Compound  Symmetry  Method  Result
AuZn₈  I4/mmm  r²SCAN  average partial charge on gold by Bader partitioning -0.89 e; average partial charge on zinc by Bader partitioning 0.11 e
Sr₃SiP₄  Pnma  r²SCAN  average partial charge on strontium by Bader partitioning 1.43 e; average partial charge on silicon by Bader partitioning 1.73 e; average partial charge on phosphorus by Bader partitioning -1.51 e
MnPS  Pmn2₁  r²SCAN  average partial charge on manganese by Bader partitioning 1.13 e; average partial charge on phosphorus by Bader partitioning -0.23 e; average partial charge on sulfur by Bader partitioning -0.90 e
YPdP  P2₁/m  r²SCAN  average partial charge on yttrium by Bader partitioning 1.74 e; average partial charge on palladium by Bader partitioning -0.51 e; average partial charge on phosphorus by Bader partitioning -1.23 e
K₂AgMnBr₆  P2₁/c  r2SCAN+U+rVV10  average partial charge on potassium by Bader partitioning 0.86 e; average partial charge on silver by Bader partitioning 0.63 e; average partial charge on manganese by Bader partitioning 1.38 e; average partial charge on bromine by Bader partitioning -0.62 e
K₂BiHCl₆  P1  r2SCAN+rVV10  average partial charge on potassium by Bader partitioning 0.87 e; average partial charge on bismuth by Bader partitioning 1.73 e; average partial charge on hydrogen by Bader partitioning 0.43 e; average partial charge on chlorine by Bader partitioning -0.65 e
K₂In₂SnO₆  C2/m  r²SCAN  average partial charge on potassium by Bader partitioning 0.85 e; average partial charge on indium by Bader partitioning 1.90 e; average partial charge on tin by Bader partitioning 2.47 e; average partial charge on oxygen by Bader partitioning -1.33 e
BaGd₂PtO₅  P4/mbm  r²SCAN  average partial charge on barium by Bader partitioning 1.55 e; average partial charge on gadolinium by Bader partitioning 2.11 e; average partial charge on platinum by Bader partitioning 0.70 e; average partial charge on oxygen by Bader partitioning -1.29 e